Calculated properties

According to PET-MAD-S 1.6 (machine-learned potential), Ge2BiSbTe6 [Cm, No. 8] has a volume of the unit cell of 629.2 Å³ and a number of atoms in the cell of 20.

According to hybrid DFT (HSE06), Al2TeO6 [P321, No. 150] has a volume of the unit cell of 258.1 Å³ and a number of atoms in the cell of 27.

At the DFT (r2SCAN) level, AlReO4 [C2/m, No. 12] shows a volume of the unit cell of 233.0 Å³, a number of formula units Z of 4 and a volume per atom of 9.710 Å³.

According to DFT (r2SCAN), La12Y6Sc [R-3, No. 148] has a volume of the unit cell (hexagonal axes, 57 atoms) of 2032 Å³.